## Sb4O2S2TeSe [Cm]
r2SCAN+D3(BJ)-ATM results
ΔE_mix vs. C2/m Sb₂OSSe and C2/m Sb₂OSTe: 2.632 meV per atom